Simulation summary

r²SCAN predicts that Ir9NiTi2 (space group P4/mmm) has an E_form of -0.49 eV atom⁻¹.
r2SCAN+rVV10 gives an YInO3(11-20)/ZrS2(0001) stack a W_sep of 0.58 J m⁻², a shortest interatomic distance across the interface of 1.88 Å and an interface dipole of -0.34 eV.